First-principles data

According to r²SCAN, Li4RuSiO6 (C2) has a hull distance of 55 meV/atom, a cohesive energy Ec of 5.03 eV per atom and a ρ of 4.17 g/cm^3.